formula	space group	method	result
CsCd$_{2}$	Imma	r²SCAN	orbital-resolved DOS at E$_{F}$ for Cd 4d (eV⁻¹ per Cd atom) 0.002
AgInP$_{2}$Se$_{6}$	P$\bar{3}$1c	r²SCAN+rVV10	first-neighbor distance r(P–Se) 2.19 Å; first-neighbor distance r(In–Se) 2.78 Å; first-neighbor distance r(Ag–Se) 2.86 Å